First-principles data

When intermetallic YMgAgCd (F$\bar{4}$3m, #216) is calculated with r2SCAN meta-GGA, the CIELAB lightness L* is 66, the CIE 1976 a* coordinate is 15, the b* is -9 and the C* is 17.